Simulation summary

C4H2N3O4Rb (space group P21/c)
functional: r2SCAN+rVV10
per-atom electron population of the occupied N(2p) states: 3.3
occupied N 2p band centre relative to the VBM: -4.28 eV
per-atom electron population of the occupied H(1s) states: 0.5
occupied H 1s band centre relative to the VBM: -8.41 eV